Computed values

* Ta2Au (space group No. 139): DFT-r2SCAN volume of the conventional unit cell 105.6 Å³, number of formula units Z 2, volume per atom 17.61 Å³